According to r²SCAN, Sr2NiAg in P63/mmc has a unit-cell volume (8 atoms) of 263.4 Å³ and a volume per atom of 32.93 Å³.

According to rev-vdW-DF2, Sb2AuTe4 in P3m1 has a unit-cell volume of 218.8 Å³ and a number of formula units Z of 1.

At the r2SCAN+rVV10 level, HgCdS2 in P-4m2 shows a unit-cell volume of 101.2 Å³ and a number of atoms in the cell of 4.

At the PET-MAD-S 1.6 (machine-learned potential) level, ZnCAs2 in R-3m shows a unit-cell volume (hexagonal axes) of 248.9 Å³ and a number of formula units Z of 3.

At the r2SCAN+SOC level, NbW4 in I4/mmm shows a unit-cell volume (Z = 2) of 162.7 Å³ and a volume per atom of 16.27 Å³.

According to r2SCAN+rVV10, LaNb2Os2 in I4/mmm has a unit-cell volume of 209.2 Å³ and a number of atoms in the cell of 10.

At the r2SCAN+D3(BJ) level, SbNO2F6 in Cmmm (remark: doubtful: two programs disagree under rev-vdW-DF2) shows a unit-cell volume (Z = 2) of 258.2 Å³ and a volume per atom of 12.91 Å³.

At the HSE level, barium calcium tantalate (Ba3CaTa2O9) in P-3m1 shows a unit-cell volume (Z = 1) of 220.0 Å³.

At the r2SCAN+rVV10 level, Sc5AsTe5 in C2/m shows a unit-cell volume of 572.7 Å³ and a number of atoms in the cell of 22.

According to r²SCAN, Sr3La2As4 in R-3m has a unit-cell volume (hexagonal axes, Z = 3) of 869.9 Å³.

According to r²SCAN, SrPtAs2O5 in Pnma has a unit-cell volume (Z = 4) of 554.8 Å³ and a volume per atom of 15.41 Å³.

According to PET-OMat-S (machine-learned potential), Ta4CN in P2_1/m has a unit-cell volume of 164.7 Å³, a number of atoms in the cell of 12 and a volume per atom of 13.73 Å³.

According to GGA-PBEsol, BeCd4Se4S in I-4 has a unit-cell volume (20 atoms) of 496.1 Å³ and a volume per atom of 24.80 Å³.

According to r²SCAN, ZnTaN2 in P2_1/m has a unit-cell volume of 208.0 Å³ and a number of atoms in the cell of 16.

According to r²SCAN, Au in Fm-3m has a unit-cell volume of 70.16 Å³ and a number of atoms in the cell of 4.

According to GGA-PBE, Sn3GeO8 in Cmmm has a unit-cell volume of 284.8 Å³ and a number of formula units Z of 2.

At the r2SCAN+rVV10 level, WRh3As5 in C2/m shows a unit-cell volume of 598.7 Å³ and a number of atoms in the cell of 36.

At the r2SCAN+SOC level, LaPt2Al3 in P6/mmm shows a unit-cell volume (6 atoms) of 111.2 Å³.

According to PET-OMat-S (machine-learned potential), Ba2SbVO6 in Fm-3m has a unit-cell volume (Z = 4) of 555.1 Å³.

According to r2SCAN+SOC, In3P2Sb in P-4m2 has a unit-cell volume (Z = 2) of 343.6 Å³ and a volume per atom of 28.63 Å³.

According to HSE, AcCuMgSe3 in Cmcm has a unit-cell volume (Z = 4) of 550.3 Å³.

At the r2SCAN+U level, CrWO3 in R-3 shows a unit-cell volume (hexagonal axes) of 305.4 Å³ and a number of formula units Z of 6.

At the HISS level, Rb2NaCaF6 in Fm-3m shows a unit-cell volume (40 atoms) of 708.5 Å³ and a volume per atom of 17.71 Å³.

At the LAK level, orthorhombic antimony triselenide in Pnma shows a unit-cell volume (Z = 4) of 639.4 Å³.

According to HSE, Si2CGe in P63mc has a unit-cell volume of 121.4 Å³, a number of formula units Z of 2 and a volume per atom of 15.17 Å³.

According to GGA-PBE, K2Ge2PSb in P3m1 has a unit-cell volume (6 atoms) of 177.2 Å³.

According to r2SCAN+D4, antiferroelectric orthorhombic sodium niobium oxide in Pbcm has a unit-cell volume of 471.2 Å³ and a number of formula units Z of 8.

At the GGA-PBEsol level, CsRbTeBr6 in F-43m shows a unit-cell volume (36 atoms) of 1265 Å³.

According to r²SCAN, Tl2ZrW3O12 in C2 has a unit-cell volume of 577.8 Å³ and a number of atoms in the cell of 36.

According to r²SCAN, Sr3ReN4 in Fmm2 has a unit-cell volume (32 atoms) of 547.8 Å³ and a volume per atom of 17.12 Å³.

According to GGA-PBEsol, AgLiTaNbO6 in R3 has a unit-cell volume (hexagonal axes, Z = 3) of 363.9 Å³.

According to r2SCAN+rVV10, (ClO2)SbF6 in P2/c has a unit-cell volume of 278.4 Å³ and a number of atoms in the cell of 20.